| Formula | Symmetry | System | Functional | Remark | Result | experiment |
|---|---|---|---|---|---|---|
| TiVP₂ | #164 | - | r2SCAN | - | interband part of Im ε(ω) at a photon energy of 3 eV 12; interband part of Im ε(ω) at a photon energy of 5 eV 11 | - |
| CuAuF₆ | #148 | - | r2SCAN | - | magnetic moment 0.00 Bohr magnetons per atom | - |
| BaCuSeF | #129 | at the r2SCAN geometry | r2SCAN with independent particles and HSE06's gap, where absorption reaches 1 per μm | - | calculated optical energy gap 2.83 eV | band gap 3.0 eV (P4/nmm, 298 K, bulk, undoped) |
| Ba₄Au₃Ge | #25 | - | r2SCAN | - | Au–Ge nearest-neighbor distance 2.82 angstrom; d_NN(Au–Au) 2.97 angstrom; Ba–Au nearest-neighbor distance 3.34 angstrom; Ba–Ge nearest-neighbor distance 3.34 angstrom | - |
| MgSbF₆ | #148 | - | r2SCAN | - | electron band mass 2.00 m₀ | - |
| SiS2-type beryllium iodide | - | Li_Be center, at the chemical potentials of the host's decomposition phases | r2SCAN+rVV10 with HSE06 band edges | further charges may be stable | formation energy with the Fermi level at midgap 0.45 eV | - |
| Ca3Rh2Zn | R-3c | - | r2SCAN | - | unscreened Drude plasma frequency ħω_p 3.85 eV; lowest of the three principal unscreened plasma energies 2.50 eV; ħω of the lowest plasmon 9.17 eV; negative of the ratio of the real to the imaginary part of the permittivity at 633 nm 0.20; solar absorptance of an opaque sample 48 % | - |
| RbAg3Ca4F12 | Im-3 | - | r2SCAN shifted to the HSE06 gap | - | refractive index in the long-wavelength limit 1.52; high-frequency dielectric constant ε_∞ 2.32; 589 nm refractive index 1.53; V-number 67; direct absorption onset at α = 1 μm⁻¹ 5.33 eV; calculated absorption threshold measured from the band-gap energy 0.93 eV | - |
| Ba₂OsBiO₆ | #148 | - | SOGGA | not the ground state | magnetic moment 0.30 Bohr magnetons per atom | - |
| Sr₂Pd₂Al | #43 | (111) slab, outermost layer Sr, subsurface Al | r2SCAN | - | work function 2.33 eV | - |
| VCrIr₂ | #123 | - | r2SCAN | - | color coordinate L* 83; CIELAB a* -1; b* (CIELAB color) 0.00; CIELAB chroma C* 1 | - |
| WNi₄Cu | #12 | - | r2SCAN | - | ρλ along the worst axis 13.7 ×10⁻¹⁶ Ω m²; degree of transport spin polarisation -1 % | - |
| C₂₀H₁₅N₂OP | #2 | - | r2SCAN with spin–orbit coupling | - | spin-orbit-induced spin splitting in the valence band 0.00 meV; k-linear spin-splitting coefficient of the valence band 0.00 eV Å; conduction-band spin splitting 0.00 meV; conduction-band spin-splitting constant α 0.00 eV Å | - |
| C₉H₁₃ClCuN₂O₃ | #4 | - | r2SCAN+rVV10 | - | magnitude of e²qQ/h at the Cl site 21.0 MHz; highest-frequency Cl NQR line 10.7 MHz | - |
| MgCu₂SnSe₂S₂ | #3 | SL with (m, n) = (1, 1) | r2SCAN | - | onset energy of strong light absorption (abs. coeff. 10/μm) 1.357 eV; reflectivity at 589 nm 22.84 %; 589 nm refractive index 2.639; 589 nm extinction coefficient 0.662; 193 nm refractive index 2.505; 193 nm extinction coefficient 1.567 | - |
| Ca₂Au₂Ga₃Al | #8 | uniaxial strain ε = +3.6% along [100] | MACE-MPA-0 (machine-learned potential) | - | strain-induced change in total energy 6.748 meV/atom; axial stress under uniaxial loading (tensile positive) 2.873 GPa | - |
| WMoS₃Se | #31 | - | rVV10 | - | electron band mass 0.69 m₀ | - |
| SnZnSi₂O₆ | #146 | - | r2SCAN+rVV10 | - | mean atomic volume 12.6 Å^3/atom | - |
| Rb₆Be₈O₁₁ | #2 | - | r2SCAN | - | density of states effective mass for electrons 0.51 m₀; effective conduction band density of states (300 K) 9.2e+18 per cm³; energy separation between the two lowest conduction bands 1.53 eV; hole eff. mass 10 m₀; density-of-states mass m_d* for holes 10 m₀; effective DOS N_v (T = 300 K) 8.5e+20 per cm³ | - |
| orthorhombic copper niobate | - | calculated at 300 K | r2SCAN | - | κ_L ∥ a (within one 100 nm grain) 2.8 W/(m K); lattice thermal conductivity κ_L of an individual 100 nm crystallite along the b axis 4.2 W/(m K); κ_L along c in a single 100 nm grain 4.0 W/(m K) | - |
| Ca₄Al₃Si | #25 | - | r2SCAN | - | free-carrier plasma frequency 3.17 eV; rms electron group velocity at E_F 3.96 ×10⁵ m/s; ρλ 21.5 ×10⁻¹⁶ Ω m²; ω_p,min 2.05 eV; maximum plasma energy ħω_p 4.00 eV; ρ × λ (best axis) 15.8 ×10⁻¹⁶ Ω m² | - |
| Sc2HfS4 | Cmmm | - | r2SCAN | - | energy width ΔE of the hyperbolic window 0.00 eV; absorptive part ε_2 of the interband dielectric function averaged from 800 to 2500 nm 4.5 | - |
| InGaAl₂P₄ | #8 | - | r2SCAN | - | d_min(In–first shell) 2.508 angstrom; distance from In to its farthest first-shell neighbor 2.544 angstrom | - |
| Cr₅Fe | #65 | - | r2SCAN | - | mean atomic volume 12.5 Å^3/atom | - |
| barium dititanate | #62 | Pm_Ba center | HSE06 | further charges may be stable; 4f levels left out | (+/0) donor level above the valence band 4.08 eV; (+/0) donor level below the conduction band 0.45 eV | - |
| Pt3Cu3Ga2 | Pmmm | - | r2SCAN | - | G 69.4 GPa; E 186 GPa; Poisson's ratio 0.34; calculated density 14 g/cc; bulk modulus 194 GPa; universal elastic anisotropy (A_U) 0.37 | - |
| La₃TeO₇ | #63 | - | r2SCAN | - | formation energy from the elements -2.92 eV atom⁻¹ | - |
| Sr₂FeUO₆ | #14 | - | r2SCAN+U | - | mean atomic volume 14.0 Å^3/atom | - |
| LaMgAg₂ | #194 | - | r2SCAN | - | main component V_zz of the EFG tensor at La -3.45 ×10²¹ V/m²; electric field gradient asymmetry η at the lanthanum nucleus 0.00; magnitude of e²qQ/h at the La site 17.2 MHz; highest-frequency La NQR line 3.68 MHz; main component V_zz of the EFG tensor at Mg 1.94 ×10²¹ V/m²; electric field gradient asymmetry η at the magnesium nucleus 0.00 | - |
| Hf6CuZn5 | Immm | (001) surface, 20.7 Å film | mBEEF | - | density of electronic states g(E) within roughly 0.2 eV on either side of the Fermi level 0.712 states/eV per atom | - |
| RbLaHgTe3 | Cmcm | - | r2SCAN+rVV10 | - | per-atom electron population of the occupied Rb(4p) states 6.0; DOS-weighted average of E − E_VBM over occupied Rb 4p states -11.01 eV; per-atom electron population of the occupied La(5d) states 1.9; per-atom electron population of the occupied La(4f) states 0.2; DOS-weighted average of E − E_VBM over occupied La 4f states -0.86 eV; per-atom electron population of the occupied Hg(5d) states 9.9 | - |
| triclinic Mn₄Al₁₁ | - | - | r2SCAN | - | spectral width of the hyperbolic region 0.00 eV; C*_ab 1; CIE 1976 lightness (L*) 77; a* 1; yellowness (b*) 0.0; minimum ħω_p over polarizations 1.90 eV | - |